[r²SCAN] Al1 Au6 Ca1 in P4/mmm: volume = 20.1 Å³ per atom
[r²SCAN] GaAl3O6 in P-1, at 300 K: lattice thermal conductivity = 22 W/(m K), isotopically pure lattice thermal conductivity = 22 W/(m K), lattice thermal conductivity in 100 nm grains = 11 W/(m K), lattice thermal diffusivity = 7.8 mm²/s, isochoric heat capacity = 2.84 MJ/(m³ K), heat capacity weighted anharmonic linewidth percent of frequency = 0.82